DFT results

MnTiN in P4/nmm, #129, double counting: fixed, bands: r2scan, kelvin: 600 by r2SCAN+DMFT at 600 K with a fixed double counting → relative DMFT spectral weight of the magnetic ions at the poorer gap edge (taken as 0 for no gap or a gap set by a wide band) 0.00 %, electronic heat capacity coefficient by DMFT 9.9 mJ/(mol K²)
V₂NH in R3̄m, #166 by r2SCAN+DMFT at 600 K with a fixed double counting → relative DMFT spectral weight of the magnetic ions at the poorer gap edge (taken as 0 for no gap or a gap set by a wide band) 0.00 %, electronic heat capacity coefficient by DMFT 5.24 mJ/(mol K²)
Y₄Ni₃Zn in Pmm2, #25 by r2SCAN+DMFT at 600 K with a fixed double counting → relative DMFT spectral weight of the magnetic ions at the poorer gap edge (taken as 0 for no gap or a gap set by a wide band) 0.00 %, electronic heat capacity coefficient by DMFT 12.72 mJ/(mol K²)
Nd3Ni2Sn7 in Cmmm by PBEsol+DMFT at 600 K with a fixed double counting (remark: 4f levels left out) → relative DMFT spectral weight of the magnetic ions at the poorer gap edge (taken as 0 for no gap or a gap set by a wide band) 0.00 %, electronic heat capacity coefficient by DMFT 10.0 mJ/(mol K²)